Calculated properties

Within r²SCAN, BaYO(BO3) (C2) is found to have a unit cell volume of 614.5 Å³, a number of formula units Z of 6 and a volume per atom of 14.63 Å³. orthorhombic BiSeI (Pnma) was studied in MACE-MPA-0 (machine-learned potential), where its unit cell volume (Z = 4) equals 459.9 Å³. MnThO3 (Pnma) was studied in r2SCAN+U, where its unit cell volume (Z = 4) equals 264.6 Å³. Within r²SCAN, tetragonal NbV$_{5}$Ni$_{2}$ (P-4m2) is found to have a unit cell volume of 105.0 Å³ and a number of atoms in the cell of 8. rhombohedral Y$_{2}$Pd$_{2}$BiSb (R3m) was studied in GGA-PBEsol, where its unit cell volume (hexagonal axes) equals 425.0 Å³ and its number of atoms in the cell equals 18. Within r2SCAN+U, Fe4AlCr3O12 (R32) is found to have a unit cell volume (hexagonal axes, 120 atoms) of 1172 Å³. Within LDA, Ca$_{3}$PCl$_{3}$ perovskite is found to have a unit cell volume (7 atoms) of 169.4 Å³. monoclinic SnReS$_{4}$ (Cm) was studied in vdW-DF (remark: doubtful: the cells may differ in a second way, such as a distortion that only some of them made, so their differences needn't come from the stated change), where its unit cell volume (12 atoms) equals 270.0 Å³. cubic CaY (Pm-3m) was studied in GGA-PBE, where its unit cell volume (Z = 1) equals 71.39 Å³ and its volume per atom equals 35.69 Å³. LaAgSb2 (P4/nmm) was studied in r²SCAN, where its unit cell volume equals 215.1 Å³, its number of atoms in the cell equals 8 and its volume per atom equals 26.89 Å³. Within GGA-PBEsol, orthorhombic CuInSiO$_{4}$ (I2$_{1}$2$_{1}$2$_{1}$) is found to have a unit cell volume (Z = 4) of 342.0 Å³. rhombohedral ordered Sn$_{0.125}$Ge$_{0.125}$Si$_{0.75}$ (R3m) was studied in LDA, where its unit cell volume (hexagonal axes) equals 520.3 Å³ and its number of atoms in the cell equals 24. tetragonal ThBi$_{2}$ (P4/nmm) was studied in r²SCAN, where its unit cell volume (6 atoms) equals 193.4 Å³ and its volume per atom equals 32.24 Å³. Within r2SCAN+U, tetragonal KLaTi$_{2}$O$_{6}$ (P4/mmm) is found to have a unit cell volume (10 atoms) of 119.6 Å³. Within optB86b-vdW, orthorhombic GeAsP (Pmc2$_{1}$) is found to have a unit cell volume (12 atoms) of 282.7 Å³ and a volume per atom of 23.56 Å³. Within PET-OMat-S (machine-learned potential), tetragonal Pt$_{4}$Ni$_{3}$PdAu$_{4}$Ga$_{4}$ (I4mm) is found to have a unit cell volume (32 atoms) of 477.1 Å³.